Formula & Symmetry & Method & Result \\
\hline
cotunnite-type cadmium difluoride & - & r²SCAN & cell volume V (Z = 4) 143.7 Å³; volume per atom 11.98 Å³ \\
CdSbO$_3$ & R3, no. 146 & HSE06 & cell volume (hexagonal axes) 406.8 Å³; number of atoms in the cell 30 \\
vacancy-ordered double perovskite cesium hexaiodotellurate(IV) & - & r2SCANh & conventional cell volume (36 atoms) 1669 Å³ \\
Tl$_2$HSI & P4mm, no. 99 & r2SCAN+SOC & volume of the unit cell (5 atoms) 149.0 Å³ \\